{"formula": "I41/amd Sn(100) on C2/c Ta2O5(100)", "xc": "r²SCAN+rVV10", "minimum distance across the interface d_min [Å]": 2.74, "potential step due to the interface dipole [eV]": -0.376}
{"formula": "chalcopyrite CdGeAs2", "xc": "r²SCAN", "net magnetization [μ_B/atom]": 0.00}
{"formula": "SrCaPd2Zn", "sg": "Imm2", "xc": "MS-PBEl", "theoretical bandgap energy [eV]": 0.00}
{"formula": "calcite-type VBO3", "sg": "R-3c", "case": "gap: own, wavelength: 589, thickness: 500", "xc": "r²SCAN+U", "theoretical offset of the absorption edge above Eg [eV]": 0.54, "theoretical EP at the smallest direct gap [eV]": 0.00, "index of refraction at 589 nm": 1.95, "refractive-index anisotropy at 589 nm": 0.326}
{"formula": "YSc2Au6", "sg": "C2/m", "xc": "r²SCAN", "number of 4d electrons per yttrium atom in filled states": 2.3, "yttrium 4d band centre (filled states only, Fermi level at zero) [eV]": -3.29, "number of 3d electrons per scandium atom in filled states": 1.9, "scandium 3d band centre (filled states only, Fermi level at zero) [eV]": -2.48, "number of 5d electrons per gold atom in filled states": 9.6, "gold 5d band centre (filled states only, Fermi level at zero) [eV]": -4.91}
{"formula": "CdCl2 (0001) (R-3m) on a PbTe (100) (Fm-3m) substrate", "xc": "r²SCAN+rVV10", "interfacial work of separation [J/m2]": 0.238, "minimum distance across the interface d_min [Å]": 3.76, "potential step due to the interface dipole [eV]": -0.0990}
{"formula": "wurtzite ZnO", "sg": "P63mc", "case": "Cl on O's site next to Li on Zn's site", "xc": "HSE", "remark": "shallow levels aren't counted", "equilibrium charge state over the whole gap [e]": 0}
{"formula": "TaW2Ge", "sg": "Ama2", "xc": "SevenNet-0 (machine-learned potential)", "GH [GPa]": 84.56, "modulus of elasticity (Hill average) [GPa]": 229.1, "Poisson's ratio (Hill)": 0.355, "vL (polycrystal) [km s⁻¹]": 4.812, "shear sound speed (polycrystalline) [km s⁻¹]": 2.284, "Debye temperature (elastic) [K]": 304.2}
{"formula": "Ba6Bi3As", "sg": "P2_1/c", "xc": "r²SCAN+rVV10", "theoretical Eg (direct) [eV]": 0.80, "bandgap calculated with spin–orbit coupling (SOC) [eV]": 0.54}
{"formula": "HfO2 (111) (Fm-3m) on a GeSb2Te4 (0001) (R-3m) substrate", "xc": "r²SCAN+rVV10", "interfacial work of separation [J/m2]": 0.41, "minimum distance across the interface d_min [Å]": 2.89, "potential step due to the interface dipole [eV]": 0.31}
{"formula": "tetradymite-type Sb2SeTe2", "sg": "R-3m", "case": "substitutional titanium on the antimony site, 1 of 14 replaced", "xc": "DFT-LDA", "remark": "doubtful: it includes the strain energy of another functional's geometry", "substitutional energy [eV]": -1.35}
{"formula": "amorphous HfSiO4", "case": "Ir on Hf's site, mean over sites", "xc": "HSE", "remark": "this method missed its lab check; a learned potential made the glass", "Et − EV, vertical transition -1 → 0 [eV]": 1.36, "-1 → 0 charge transition level below the conduction band bottom, atoms fixed in the relaxed structure of charge state -1 [eV]": 4.57, "Et − EV, vertical transition -2 → -1 [eV]": 2.30, "-2 → -1 charge transition level below the conduction band bottom, atoms fixed in the relaxed structure of charge state -2 [eV]": 3.64, "Et − EV, vertical transition -2 → -3 [eV]": 5.89, "-2 → -3 charge transition level below the conduction band bottom, atoms fixed in the relaxed structure of charge state -2 [eV]": 0.05}
{"formula": "HfMnO4(010) slab", "sg": "P2/c", "case": "slab thickness = 15.4 Å", "xc": "HISS", "remark": "not the ground state", "largest on-site spin moment [μ_B]": 2.716}
{"formula": "CH4LiN3", "sg": "P21/c", "xc": "r²SCAN+rVV10 and r²SCAN", "Fröhlich coupling constant α for electrons": 1.75, "binding energy of the electron polaron [meV]": 150, "electron effective mass including polaronic renormalisation [m₀]": 1.3, "hole polaron coupling constant (Froehlich alpha)": 4.93, "mean energy of the longitudinal polar phonons [meV]": 84}
{"formula": "CaSc3Au4", "sg": "R-3m", "xc": "r²SCAN", "ΔHf [eV/atom]": -0.82}
{"formula": "KSrY(BO3)2", "sg": "P2_1/m", "xc": "r²SCAN", "electron effective mass me* at 14° to [10−1] [m₀]": 0.44, "effective electron mass in the b direction [m₀]": 0.62, "effective mass of electrons in the [101] direction [m₀]": 0.62}
{"formula": "B1 VC", "case": "shear strain of +3.38% between the [110] and [001] directions", "xc": "rVV10", "remark": "without LO-TO splitting", "highest-frequency Γ mode without LO–TO splitting [cm^-1]": 516}
{"formula": "P4/mmm CoPt(101) on P-3m1 Ni2In3(10-10)", "xc": "r²SCAN+rVV10", "interfacial work of separation [J/m2]": 3.22, "minimum distance across the interface d_min [Å]": 2.46, "ΔΦ (CoPt relative to Ni2In3) [eV]": 0.95}
{"formula": "Ta5Mn(001) slab", "sg": "P4/mmm", "case": "outermost layer Ta, subsurface Ta and Ta", "xc": "r²SCAN", "vacuum work function [eV]": 4.13}
{"formula": "Co3Pd", "sg": "P6_3/mmc", "case": "FM", "xc": "r²SCAN", "a [Å]": 5.177, "length of lattice vector c [Å]": 4.105, "density [g/cm3]": 9.873, "mean NN distance [Å]": 2.470}
{"formula": "BaRhSb", "sg": "P2_13", "xc": "r²SCAN+rVV10", "DOS at the Fermi level (SOC included) [per eV per atom]": 0.25}
{"formula": "Ba2SeH2", "sg": "I4/mmm", "xc": "GGA-PBEsol", "Debye temperature (elastic) [K]": 222.2}
{"formula": "BaPbSnBr6", "sg": "P4_2nm", "xc": "r²SCAN+rVV10", "number of 5p electrons per barium atom in filled states": 6.0, "barycentre of the filled part of the Ba 5p band referenced to the valence band edge Ev [eV]": -12.29, "number of 6s electrons per lead atom in filled states": 2.0, "barycentre of the filled part of the Pb 6s band referenced to the valence band edge Ev [eV]": -7.06, "number of 6p electrons per lead atom in filled states": 1.3, "number of 5s electrons per tin atom in filled states": 2.0}
{"formula": "Fd-3m Ge(110) on P-62m CaP(10-10)", "xc": "r²SCAN+rVV10 with HSE06 band edges", "barrier height for holes going from Ge to CaP [eV]": 0.93, "barrier height for electrons going from CaP to Ge [eV]": 0.57}